First-principles data

Bi2CdS4 (space group I-42d) by PET-OMAD-S (machine-learned potential) -> conventional cell volume (Z = 4) 720.7 Å³
Ge8SiC7 (space group P3m1, no. 156) by rev-vdW-DF2 -> conventional cell volume (16 atoms) 220.4 Å³
MoB4 (space group P63/mmc, no. 194) by GGA-PBEsol -> conventional cell volume (10 atoms) 81.22 Å³
MoCrCo (space group Imma, no. 74) by r²SCAN -> conventional cell volume 149.8 Å³, number of atoms in the cell 12, volume per atom 12.48 Å³
CuMg3SbF5 (space group P21) by r²SCAN+rVV10 -> conventional cell volume 1064 Å³, number of atoms in the cell 80, volume per atom 13.30 Å³
Mn6AlGaC2 (space group Fm-3m, no. 225) by MACE-MPA-0 (machine-learned potential) -> conventional cell volume 457.5 Å³, number of formula units Z 4
InNbO3 (space group Fd-3m, no. 227) by r²SCAN -> conventional cell volume (Z = 16) 1183 Å³
Te (space group P41) by PET-OMAD-S+D3(BJ) (machine-learned potential) (remark: doubtful: it relaxed to a cell whose proportions differ from the given one's by over 8%) -> conventional cell volume (4 atoms) 113.8 Å³